FrK3S2 (Pmc21, orthorhombic) by r2SCAN+rVV10 -> Bader volume averaged over Fr sites 41.9 Å^3, Bader volume averaged over K sites 22.7 Å^3, Bader volume averaged over S sites 43.2 Å^3
Sc2Rh5ZnSi2 (P4/mbm) by r2SCAN -> Bader volume averaged over Sc sites 10.4 Å^3, Bader volume averaged over Rh sites 19.1 Å^3, Bader volume averaged over Zn sites 12.6 Å^3, Bader volume averaged over Si sites 9.9 Å^3
C26H14F4I2N6 (P-1, triclinic) by r2SCAN+rVV10 -> Bader volume averaged over C sites 10.0 Å^3, Bader volume averaged over H sites 6.4 Å^3, Bader volume averaged over N sites 12.5 Å^3, Bader volume averaged over I sites 43.2 Å^3, Bader volume averaged over F sites 15.2 Å^3
K2PbSc2O6 (C2/m, monoclinic) by r2SCAN -> Bader volume averaged over K sites 19.1 Å^3, Bader volume averaged over Pb sites 14.4 Å^3, Bader volume averaged over Sc sites 8.6 Å^3, Bader volume averaged over O sites 16.0 Å^3
Sc3PtGa2 (P4/mmm) by r2SCAN -> Bader volume averaged over Sc sites 11.4 Å^3, Bader volume averaged over Pt sites 26.8 Å^3, Bader volume averaged over Ga sites 24.6 Å^3
β-disodium disulfide by r2SCAN -> Bader volume averaged over Na sites 9.5 Å^3, Bader volume averaged over S sites 34.4 Å^3
MgIr4Zn2Ge (P4/mmm, tetragonal) by r2SCAN -> Bader volume averaged over Mg sites 4.6 Å^3, Bader volume averaged over Ir sites 18.9 Å^3, Bader volume averaged over Zn sites 9.7 Å^3, Bader volume averaged over Ge sites 10.8 Å^3
Y4Co3 (P-3) by r2SCAN -> Bader volume averaged over Y sites 18.4 Å^3, Bader volume averaged over Co sites 26.9 Å^3
Pd2PtIn (Pmmn, orthorhombic) by r2SCAN -> Bader volume averaged over Pd sites 15.8 Å^3, Bader volume averaged over Pt sites 18.6 Å^3, Bader volume averaged over In sites 14.2 Å^3
C6H22N2O6P2 (P21/c, monoclinic) by r2SCAN+rVV10 -> Bader volume averaged over C sites 8.0 Å^3, Bader volume averaged over H sites 5.1 Å^3, Bader volume averaged over P sites 3.8 Å^3, Bader volume averaged over O sites 18.3 Å^3, Bader volume averaged over N sites 13.1 Å^3
MgRh2Sb (Fm-3m, cubic) by r2SCAN -> Bader volume averaged over Mg sites 5.1 Å^3, Bader volume averaged over Rh sites 19.6 Å^3, Bader volume averaged over Sb sites 18.5 Å^3
BaIr2Al5 (Immm, orthorhombic) by r2SCAN -> Bader volume averaged over Ba sites 28.0 Å^3, Bader volume averaged over Ir sites 43.3 Å^3, Bader volume averaged over Al sites 10.6 Å^3
C11H18Cl2N4OPdS (P-1, triclinic) by r2SCAN+rVV10 -> Bader volume averaged over Cl sites 31.3 Å^3
ZrCuZn (P-62m, hexagonal) by r2SCAN -> Bader volume averaged over Zr sites 14.8 Å^3, Bader volume averaged over Cu sites 17.2 Å^3, Bader volume averaged over Zn sites 16.2 Å^3
BaRuAsF (P4/nmm, tetragonal) by r2SCAN -> Bader volume averaged over Ba sites 24.5 Å^3, Bader volume averaged over Ru sites 18.9 Å^3, Bader volume averaged over As sites 23.9 Å^3, Bader volume averaged over F sites 14.9 Å^3
Ca2LaAg9 (R-3m) by r2SCAN -> Bader volume averaged over Ca sites 15.1 Å^3, Bader volume averaged over La sites 24.8 Å^3, Bader volume averaged over Ag sites 22.6 Å^3
V6CuAl5 (Immm) by r2SCAN -> Bader volume averaged over V sites 13.4 Å^3, Bader volume averaged over Cu sites 18.3 Å^3, Bader volume averaged over Al sites 14.5 Å^3
KAgPuBr6 (P-31c, trigonal) by r2SCAN+U -> Bader volume averaged over K sites 23.0 Å^3, Bader volume averaged over Ag sites 20.3 Å^3, Bader volume averaged over Pu sites 19.4 Å^3, Bader volume averaged over Br sites 41.7 Å^3
SrNiPd2Ga4 (R-3m, rhombohedral) by r2SCAN -> Bader volume averaged over Sr sites 20.5 Å^3, Bader volume averaged over Ni sites 12.6 Å^3, Bader volume averaged over Pd sites 21.0 Å^3, Bader volume averaged over Ga sites 17.1 Å^3
WO2F2 (Cc) by r2SCAN+rVV10 -> Bader volume averaged over W sites 8.7 Å^3, Bader volume averaged over O sites 13.5 Å^3, Bader volume averaged over F sites 13.2 Å^3
La2Mg3Ga2 (C2/m, monoclinic) by r2SCAN -> Bader volume averaged over La sites 26.8 Å^3, Bader volume averaged over Mg sites 15.6 Å^3, Bader volume averaged over Ga sites 39.1 Å^3
CrSO4 (Cmcm, orthorhombic) by r2SCAN+U -> Bader volume averaged over Cr sites 10.4 Å^3, Bader volume averaged over S sites 3.5 Å^3, Bader volume averaged over O sites 14.5 Å^3
ZrSnGe (Cmcm, orthorhombic) by r2SCAN -> Bader volume averaged over Zr sites 15.8 Å^3, Bader volume averaged over Sn sites 23.6 Å^3, Bader volume averaged over Ge sites 22.5 Å^3
Y4Ru3Ag (P4/mmm, tetragonal) by r2SCAN -> Bader volume averaged over Y sites 14.9 Å^3, Bader volume averaged over Ru sites 26.5 Å^3, Bader volume averaged over Ag sites 24.3 Å^3